Computed values

cubic Ir(100) with a cubic MgO(100) overlayer
functional: r2SCAN+rVV10
remark: this method missed its lab check
static dielectric constant κ of the film's parent bulk crystal perpendicular to the interface: 9.38
bulk high-frequency dielectric constant of the film material along the film normal: 3.01

AgBiSCl2 [Cmcm, #63]
functional: HSE06 + SOC
undoped electrical conductivity over relaxation time along the a axis at 900 K: 0.00094 ×10¹⁸ per Ω m s
undoped electrical conductivity over relaxation time along the b axis at 900 K: 0.00023 ×10¹⁸ per Ω m s
σ_c/τ (undoped, 900 K): 0.00057 ×10¹⁸ per Ω m s